First-principles data

When Nb2Co (space group I4/mcm) is calculated with PET-OMat-S (machine-learned potential), the energy of formation is -0.2 eV per atom.
When Ir<sub>2</sub>MgTa (space group Pmmm) is calculated with r2SCAN, the energy of formation is -0.6 eV per atom.
We ran r2SCAN on CLuNa<sub>2</sub>O<sub>7</sub>P (space group P2<sub>1</sub>/m) and found that its energy of formation is -2.5 eV per atom.
We ran HSE06 on Pd2Ni3Sn2 (space group R-3m) and found that its energy of formation is -0.3 eV per atom.
When Ag<sub>6</sub>Au<sub>6</sub>Ca (space group Immm) is calculated with r2SCAN, the energy of formation is -0.2 eV per atom.
When CaCdK<sub>2</sub>Sb<sub>2</sub> (space group P-4m2) is calculated with HSE06, the energy of formation is -0.7 eV per atom.
When ordered In<sub>0.5</sub>Ga<sub>0.25</sub>Al<sub>0.25</sub>N (space group Pm) is calculated with LAK, the energy of formation is -0.5 eV per atom.
When ilmenite-type MnNiO<sub>3</sub> is calculated with r2SCAN+U, the energy of formation is -1.7 eV per atom.
When V8Co (space group I4/mmm) is calculated with r2SCAN, the energy of formation is -0.1 eV per atom.
We ran rVV10 on Ga<sub>3</sub>In<sub>3</sub>SSe<sub>5</sub> (space group Cm) and found that its energy of formation is -0.5 eV per atom.
When CGeSi<sub>8</sub> (space group R3m) is calculated with MACE-MPA-0 (machine-learned potential), the energy of formation is 0.2 eV per atom.
When MgO<sub>12</sub>Pu<sub>3</sub>Tl<sub>2</sub> (space group P-1) is calculated with r2SCAN+U, the energy of formation is -2.2 eV per atom.